Compound & Symmetry & Method & Result \\
\hline
orthorhombic ordered Ba0.75Sr0.25 & Cmcm & r²SCAN & field gradient's asymmetry (Sr) 0.56 \\
hexagonal Ta-Ir-Zn compound TaIrZn & P-62m & r²SCAN & field gradient's asymmetry (Ta) 0.94; quadrupole coupling size (Ta) 638 MHz; highest NQR line (Ta) 124 MHz; field gradient Vzz (Zn) 3.32 ×10²¹ V/m²; field gradient's asymmetry (Zn) 0.58 \\
Rb4CaCd3Cl12 & Im-3m & r2SCAN+rVV10 & field gradient's asymmetry (Cd) 0.00 \\
Na6ZnBr6Cl2 & Fm-3m & r2SCAN+rVV10 & field gradient's asymmetry (Br) 0.00; quadrupole coupling size (Br) 84.8 MHz; highest NQR line (Br) 42.4 MHz; field gradient Vzz (Cl) 0.00 ×10²¹ V/m² \\
orthorhombic La-Pt compound La2Pt3 & Cmce & r²SCAN & field gradient's asymmetry (La) 1; quadrupole coupling size (La) 24.9 MHz; highest NQR line (La) 4.76 MHz \\
tetragonal Hf-Pt-Ag compound HfPt2Ag & I4/mmm & r²SCAN & field gradient's asymmetry (Hf) 0.00; field gradient Vzz (Ag) -7.54 ×10²¹ V/m²; field gradient's asymmetry (Ag) 0.00 \\
tetragonal Mo-Cr-Pt compound MoCrPt6 & P4/mmm & r²SCAN & field gradient's asymmetry (Mo) 0.00; field gradient Vzz (Cr) -1.55 ×10²¹ V/m²; field gradient's asymmetry (Cr) 0.00 \\